MS2 run on MgCa₄SrO₆ (C2/m) (remark: doubtful: it includes the strain energy of another functional's geometry) finished: E_f = -2.93 eV atom⁻¹
r2SCAN with HSE06 band edges run on NaErO2 (C2/c), Na on Er's site, site 4e at 0 0.31 0.25 (remark: further charges may be stable) finished: zero-phonon transition energy for electron capture by the q = -1 defect = 4.27 eV, relaxation energy for electron capture in charge state -1 = 1.22 eV, mean phonon energy ħω for electron capture at q = -1 = 41 meV, lower bound on the Huang–Rhys factor S for electron capture in charge state -1 = 29.4, classical CC-diagram barrier to nonradiative electron trapping by a defect of charge -1 = 1.91 eV, E_em (radiative e⁻ capture, initial charge -1) = 3.05 eV
r2SCAN meta-GGA run on Pd₉Zr₂Mg (P4/mmm) finished: cell volume per atom = 15.8 Å³ per atom
optB86b-vdW run on Zn2GaAl3 (Cmcm) finished: magnetic moment = 0.00 Bohr magnetons per atom
r2SCAN meta-GGA run on Pd₂Ba₃Ge₄ (C2/m) finished: elastic constant C44 = 28.4 GPa, elastic constant C55 = 35.5 GPa, elastic constant C66 = 27.1 GPa, elastic constant C15 = -5.1 GPa, elastic constant C25 = -13.7 GPa, elastic constant C35 = -10.8 GPa
GGA-PBEsol run on SnLiP (P6₃mc) finished: density of states within about 0.2 eV of the Fermi energy = 0.306 states/eV per atom, C11 = 75.52 GPa, C12 = 85.59 GPa, C13 = 1.64 GPa, C33 = 67.89 GPa, C44 = 8.70 GPa
r2SCAN+rVV10 run on B₇₆N₂₄ glass (at.%, 2.156 g/cm3) (remark: a learned potential made the glass) finished: elastic modulus = 228 GPa, ⟨CN⟩ = 4.37, bond length (mean) = 1.672 Å, formation energy E_f = -0.255 eV atom⁻¹, hydrostatic stress (compression positive) = -1.7 GPa
GGA-PBEsol run on GaPr₄La (P3̄m1) finished: E_f = -0.09 eV atom⁻¹
r2SCAN+rVV10 run on RbGaTe2 (I4/mcm) finished: m*_DOS (electrons) = 0.31 m_e, effective density of states at the conduction band edge at 300 K = 4.3e+18 per cm³, energy difference between the first and second conduction bands = 2.03 eV, hole effective mass = 0.74 m_e, m*_DOS,h = 2.6 m_e, hole effective density of states (Nv) at 300 K = 1.1e+20 per cm³
r2SCAN+SOC run on Pb₂Tl₂Se₃ (110) surface (C2/m), 8.2-Å-thick slab finished: surface electron affinity (EA) = 3.49 eV
r2SCAN meta-GGA run on TcCs₂ClF₅ (I4mm) finished: energy above hull (E_hull) = 27 meV atom⁻¹, energy of cohesion = 4.15 eV atom⁻¹, D_calc = 4.06 g/cm3
r2SCAN meta-GGA run on KSbO₂ (C2/c) finished: elastic constant C44 = 16.1 GPa, elastic constant C55 = 42.3 GPa, elastic constant C66 = 16.2 GPa, elastic constant C15 = -8.1 GPa, elastic constant C25 = 1.1 GPa, elastic constant C35 = -10.9 GPa